Compound  Space group  Method  Remark  Result
GaAsO3  Cm  r²SCAN  signs depend on the cell's orientation  EO coefficient r33 3.32 pm/V; EO coefficient r11 -3.21 pm/V; EO coefficient r21 -1.78 pm/V; EO coefficient r62 -1.75 pm/V; EO coefficient r53 -0.73 pm/V; EO coefficient r23 0.69 pm/V
RhPSe  P2_13  r²SCAN  signs depend on the cell's orientation  EO coefficient r41 0.11 pm/V
InSe3  P1  r2SCAN and r2SCAN+rVV10  signs depend on the cell's orientation  EO coefficient r12 1.93 pm/V; EO coefficient r52 -1.92 pm/V; EO coefficient r41 -1.86 pm/V; EO coefficient r31 -1.86 pm/V; EO coefficient r51 -1.36 pm/V; EO coefficient r63 -1.01 pm/V
AgZnVO4  I-4  r²SCAN  signs depend on the cell's orientation  EO coefficient r13 2.98 pm/V; EO coefficient r41 2.78 pm/V; EO coefficient r63 2.23 pm/V; EO coefficient r51 0.64 pm/V
Au3TaTe4  P-43m  r2SCAN and r2SCAN+rVV10  signs depend on the cell's orientation  EO coefficient r41 -1.66 pm/V
BiGa2Al(BO3)4  C2  r²SCAN  signs depend on the cell's orientation  EO coefficient r32 0.48 pm/V; EO coefficient r63 -0.43 pm/V
lanthanum tungsten nitride  R3c  r²SCAN  signs depend on the cell's orientation  EO coefficient r51 -16.4 pm/V; EO coefficient r33 -16.2 pm/V; EO coefficient r13 -7.72 pm/V; EO coefficient r22 -7.30 pm/V
ScGa3N4  Cm  r²SCAN  signs depend on the cell's orientation  EO coefficient r23 -1.54 pm/V; EO coefficient r42 -1.43 pm/V; EO coefficient r13 0.93 pm/V; EO coefficient r51 0.87 pm/V; EO coefficient r53 -0.67 pm/V; EO coefficient r31 -0.58 pm/V
SnGeS2  Pmn21  r2SCAN and r2SCAN+rVV10  signs depend on the cell's orientation  EO coefficient r51 -2.59 pm/V; EO coefficient r33 2.02 pm/V; EO coefficient r13 -0.74 pm/V; EO coefficient r23 -0.45 pm/V; EO coefficient r42 -0.10 pm/V
selenium monosulfide  C2  r2SCAN and r2SCAN+rVV10  signs depend on the cell's orientation  EO coefficient r61 0.94 pm/V; EO coefficient r32 -0.14 pm/V
BaS3O9  P21  r²SCAN  signs depend on the cell's orientation  EO coefficient r22 2.72 pm/V; EO coefficient r32 -2.67 pm/V; EO coefficient r43 -1.80 pm/V; EO coefficient r61 1.67 pm/V; EO coefficient r12 0.94 pm/V; EO coefficient r41 -0.79 pm/V
KLiSi2O5  P2_1  r²SCAN  signs depend on the cell's orientation  EO coefficient r61 -0.42 pm/V; EO coefficient r52 0.41 pm/V; EO coefficient r12 -0.36 pm/V; EO coefficient r32 -0.33 pm/V; EO coefficient r63 0.33 pm/V
GeAsP  P2_1  r2SCAN and r2SCAN+rVV10  signs depend on the cell's orientation  EO coefficient r52 1.78 pm/V; EO coefficient r41 1.74 pm/V; EO coefficient r63 1.08 pm/V; EO coefficient r32 -0.94 pm/V; EO coefficient r12 -0.83 pm/V; EO coefficient r61 -0.49 pm/V
Sr2MgAsP  Cmc21  r2SCAN and r2SCAN+rVV10  signs depend on the cell's orientation  EO coefficient r33 -1.65 pm/V; EO coefficient r23 1.20 pm/V; EO coefficient r42 0.99 pm/V; EO coefficient r13 0.55 pm/V; EO coefficient r51 0.16 pm/V
CaLa2B10O19  C2  r²SCAN  signs depend on the cell's orientation  EO coefficient r63 0.14 pm/V; EO coefficient r41 0.12 pm/V
Ag3PdF7  Cm  r²SCAN  signs depend on the cell's orientation  EO coefficient r51 -6.47 pm/V; EO coefficient r31 5.24 pm/V; EO coefficient r33 -5.06 pm/V; EO coefficient r21 3.92 pm/V; EO coefficient r62 3.82 pm/V; EO coefficient r13 -3.57 pm/V